Calculated properties

Within HSE, Be substituting for Al (BeAl) in amorphous Al40O60 (remark: this method missed its lab check; a learned potential made the glass; only 3 of 6 sites gave a value) is found to have a standard deviation of the site distribution of vertical levels for the 0 to -1 transition, referenced to the valence band top of 0.05 eV.